At the DFT (PBEsol) level, AlGaInN3 (I212121) (remark: doubtful: a label or description may not fit the structure that was computed) shows a cell volume V of 589.3 Å³ and a number of atoms in the cell of 48.
At the MACE-MPA-0 (machine-learned potential) level, calcite-type ZnCO3 shows a cell volume V (hexagonal axes) of 296.2 Å³ and a number of atoms in the cell of 30.
According to r2SCAN+rVV10, lonsdaleite (C) has a cell volume V of 22.61 Å³ and a number of atoms in the cell of 4.
According to vdW-DF2, Si2GeO6 (C2) has a cell volume V (Z = 2) of 237.9 Å³ and a volume per atom of 13.22 Å³.
At the DFT (r2SCAN) level, AgMoSi2 (P21) shows a cell volume V (Z = 2) of 120.0 Å³ and a volume per atom of 15.00 Å³.
At the r2SCAN+rVV10 level, Pb2Se3 (C2/m) shows a cell volume V of 296.3 Å³ and a number of atoms in the cell of 10.
According to DFT (PBEsol), NbTiCN (R3m) has a cell volume V (hexagonal axes) of 122.4 Å³ and a number of atoms in the cell of 12.
According to r2SCAN+rVV10, K2S3 (Cmc21) has a cell volume V (Z = 4) of 526.6 Å³.
At the DFT (PBEsol) level, TiSiO4 (Cmmm) shows a cell volume V of 109.4 Å³ and a number of formula units Z of 2.
At the DFT (PBEsol) level, SnCuGe (F-43m) shows a cell volume V (Z = 4) of 231.1 Å³.
According to AM05, NaCs2P (P63/mmc) has a cell volume V (Z = 2) of 321.1 Å³ and a volume per atom of 40.14 Å³.
According to DFT (PBE), PtCoFe2 (R3m) has a cell volume V (hexagonal axes) of 155.2 Å³ and a number of formula units Z of 3.
According to DFT (r2SCAN), Al3MnZr3Ge2 (P-62m) has a cell volume V (Z = 1) of 154.5 Å³.
At the DFT (r2SCAN) level, ZrP2O6 (R-3) shows a cell volume V (hexagonal axes, 27 atoms) of 413.1 Å³ and a volume per atom of 15.30 Å³.
According to DFT (PBE), NiCoSi4 (R-3m) has a cell volume V (hexagonal axes, 36 atoms) of 468.2 Å³.
According to AM05, CdSnO3 (Pnma) has a cell volume V of 244.6 Å³ and a number of formula units Z of 4.
According to DFT (r2SCAN), InAlNSb (P3m1) has a cell volume V (Z = 1) of 86.53 Å³.
According to HSEsol, BeMg3Po4 (I-42m) has a cell volume V of 526.9 Å³ and a number of atoms in the cell of 16.
According to DFT (PBEsol), ZnMnIn2F6 (Fm-3m) has a cell volume V of 575.5 Å³ and a number of formula units Z of 4.
According to PET-MAD-S 1.6 (machine-learned potential), Al3B2As5 (Imm2) has a cell volume V (20 atoms) of 379.0 Å³.
According to DFT (r2SCAN), Al2In4N5Sb (Cm) has a cell volume V (Z = 2) of 407.0 Å³ and a volume per atom of 16.96 Å³.
According to PET-OMat-S+D3(BJ) (machine-learned potential), InSc2N3 (P-3m1) has a cell volume V of 70.27 Å³, a number of formula units Z of 1 and a volume per atom of 11.71 Å³.
At the revPBE level, Mo (Im-3m) shows a cell volume V of 31.84 Å³ and a number of atoms in the cell of 2.
At the GFN1-xTB (tight binding) level, Ga3InP4 (R3m) shows a cell volume V (hexagonal axes) of 555.7 Å³ and a number of formula units Z of 3.
At the AM05 level, SnAuCu (I4/mmm) shows a cell volume V of 211.7 Å³ and a number of formula units Z of 4.
According to SCAN+rVV10, Au2B (Pnnm) has a cell volume V (6 atoms) of 89.87 Å³.
According to r2SCAN+rVV10, AlLaTeO6 (P-31c) has a cell volume V (18 atoms) of 231.3 Å³.
At the hybrid DFT (HSE06) level, Mg4Te3S (Cm) shows a cell volume V of 489.9 Å³ and a number of formula units Z of 2.
According to SevenNet-l3i5 (machine-learned potential), Ag2ZnHfTe4 (I-4) has a cell volume V of 533.3 Å³ and a number of formula units Z of 2.
According to EAM (force field), PdCoPt2 (P4/mmm) has a cell volume V of 55.53 Å³, a number of formula units Z of 1 and a volume per atom of 13.88 Å³.
According to PET-OMat-S (machine-learned potential), Al4BAs3P2 (R3m) has a cell volume V (hexagonal axes, Z = 3) of 617.8 Å³.
According to r2SCAN+U+rVV10, Fe3LaO6 (Pna21) has a cell volume V (40 atoms) of 487.2 Å³.